Calculated properties

| Formula | Space group | Method | Result |
|---|---|---|---|
| PbSnS3 | C2/m | PBEsol | unit cell volume 486.7 Å³; number of atoms in the cell 20; volume per atom 24.34 Å³ |
| Tl3DyTm2Se6 | C2/m | r2SCAN+rVV10 | unit cell volume 669.8 Å³; number of atoms in the cell 24 |
| LaLuS2F2 | C2/m | PBEsol | unit cell volume (Z = 4) 415.0 Å³ |
| Al2VS4 | Pnma | r2SCAN+rVV10 | unit cell volume (28 atoms) 513.8 Å³ |
| CaBe(CO3)2 | C2 | HSEsol | unit cell volume (20 atoms) 263.8 Å³ |
| AlGaN2 | P4/mmm | PBE+D3 | unit cell volume 36.08 Å³; number of formula units Z 1 |
| PtIrBr7 | C2221 | r2SCAN+rVV10 | unit cell volume (36 atoms) 943.9 Å³ |
| Na2PdI6 | Fm-3m | PET-OMat-S (machine-learned potential) | unit cell volume (Z = 4) 1378 Å³ |
| BaCu2GeSe4 | P3121 | r2SCAN | unit cell volume 600.7 Å³; number of formula units Z 3 |
| trirutile magnesium ditantalate | - | PET-MAD-S 1.6 (machine-learned potential) | unit cell volume (Z = 2) 204.6 Å³ |
| manganese nickel nitride | P4/mmm | PET-OMat-S (machine-learned potential) | unit cell volume (Z = 1) 55.63 Å³ |
| PdTe4 | Pmna | r2SCAN | unit cell volume 290.9 Å³; number of formula units Z 2 |
| Mg4HfZr3Cu3AgIn4 | R3m | PBEsol | unit cell volume (hexagonal axes) 905.9 Å³; number of formula units Z 3 |
| ZrPtGa | P-62m | PET-OMAD-S (machine-learned potential) | unit cell volume 155.1 Å³; number of formula units Z 3; volume per atom 17.23 Å³ |
| Ni3Ga2Ge | P-3m1 | SevenNet-0 (machine-learned potential) | unit cell volume (Z = 1) 74.91 Å³ |
| cristobalite-type germanium(IV) oxide | P41212 | r2SCAN | unit cell volume (12 atoms) 176.2 Å³; volume per atom 14.69 Å³ |
| Li2BaTiO4 | I-42m | rigid-ion Morse (force field) | unit cell volume (Z = 2) 214.3 Å³ |
| BaSrFe4P2As2 | Amm2 | r2SCAN-L | unit cell volume 361.0 Å³; number of atoms in the cell 20 |
| Hf7N8 | P-1 | r2SCAN | unit cell volume (15 atoms) 182.4 Å³ |
| ZnSnO2 | P4mm | LDA | unit cell volume 64.45 Å³; number of formula units Z 1 |
| columbite manganese(II) niobate | - | r2SCAN+U | unit cell volume 425.2 Å³; number of atoms in the cell 36 |
| CaY2Zn2 | P4/mbm | r2SCAN | unit cell volume (Z = 2) 260.5 Å³ |
| platinous sulfide | I4/mmm | HSE06 | unit cell volume 713.0 Å³; number of atoms in the cell 32 |
| Ge3Te4 | R-3m | HSEsol | unit cell volume (hexagonal axes) 554.0 Å³; number of atoms in the cell 21 |